{"formula": "BaNi10P6", "sg": "Cmce", "xc": "r2SCAN meta-GGA", "cell volume (Z = 4) [Å³]": 896.9}
{"formula": "KGaH4 (potassium gallium hydride)", "sg": "I41/amd", "xc": "r2SCAN+rVV10", "cell volume [Å³]": 342.5, "number of atoms in the cell": 24}
{"formula": "Ba4Ru4As3P", "sg": "I4mm", "xc": "PET-OMat-S (machine-learned potential)", "cell volume [Å³]": 703.4, "number of formula units Z": 2}
{"formula": "SnSiP2", "sg": "I-42d", "xc": "r2SCAN+SOC", "cell volume [Å³]": 347.0, "number of formula units Z": 4}
{"formula": "Ba2Pt2Pd2Sb3 (barium platinum palladium antimonide)", "sg": "I-4m2", "xc": "PET-MAD-S 1.6 (machine-learned potential)", "cell volume (Z = 2) [Å³]": 460.6}
{"formula": "zinc-blende ZnSe", "sg": "F-43m", "xc": "r2SCAN+D3(BJ)", "cell volume [Å³]": 178.9, "number of formula units Z": 4}
{"formula": "RhCo3O6", "sg": "Pc", "xc": "PBE+U", "cell volume [Å³]": 201.6, "number of atoms in the cell": 20}
{"formula": "Sb4STe5", "sg": "Cm", "xc": "SevenNet-0+D3(BJ) (machine-learned potential)", "cell volume [Å³]": 604.8, "number of formula units Z": 2}
{"formula": "Ti4TaWAl6 intermetallic", "sg": "C2/m", "xc": "r2SCAN meta-GGA", "cell volume [Å³]": 381.2, "number of atoms in the cell": 24, "volume per atom [Å³]": 15.88}
{"formula": "YCuGe (yttrium copper germanide)", "sg": "P63/mmc", "xc": "r2SCAN+rVV10", "cell volume (Z = 2) [Å³]": 113.4, "volume per atom [Å³]": 18.90}
{"formula": "rhombohedral BiAlO3", "sg": "R3c", "xc": "MACE-MPA-0 (machine-learned potential)", "cell volume (hexagonal axes, Z = 6) [Å³]": 348.5}
{"formula": "CuTe7Se8O32", "sg": "P1", "xc": "r2SCAN meta-GGA", "cell volume (Z = 1) [Å³]": 745.4, "volume per atom [Å³]": 15.53}
{"formula": "O1-NiO2", "xc": "PBE+D2", "cell volume (Z = 1) [Å³]": 29.33, "volume per atom [Å³]": 9.776}
{"formula": "CuCdAlO3", "sg": "Cm", "xc": "GGA-PBEsol", "cell volume (Z = 2) [Å³]": 147.5}
{"formula": "ZnGa2GeO6", "sg": "P-3m1", "xc": "r2SCAN+D3(BJ)", "cell volume [Å³]": 109.9, "number of atoms in the cell": 10}
{"formula": "Cd2ZnSeTe2", "sg": "Cmc21", "xc": "HSE06 hybrid DFT", "cell volume [Å³]": 740.0, "number of formula units Z": 4}